r²SCAN shifted to the HSE06 gap gives TiSrSiO₅ (C2/c) a long-wavelength index of refraction of 1.95, an electronic dielectric constant of 3.79, an index of refraction at 589 nm of 2.00, a Δn (long-wavelength limit) of 0.177, a birefringence (λ = 589 nm) of 0.204 and a νd of 25.